Computed values

| formula | symmetry | functional | result |
|---|---|---|---|
| InSbTe$_3$ | Pnma | r2SCAN+rVV10 | elastic modulus c$_{44}$ 11.2 GPa; elastic modulus c$_{55}$ 4.5 GPa; elastic modulus c$_{66}$ 17.5 GPa |
| Ga$_5$Zn$_5$Ag$_2$ | C2/m | r²SCAN | number of electrons in occupied 4d states per Ag atom 9.8; silver 4d band centre (filled states only, Fermi level at zero) -5.61 eV; number of electrons in occupied 3d states per Zn atom 10; zinc 3d band centre (filled states only, Fermi level at zero) -7.97 eV; number of electrons in occupied 4s states per Ga atom 1.4; gallium 4s band centre (filled states only, Fermi level at zero) -6.24 eV |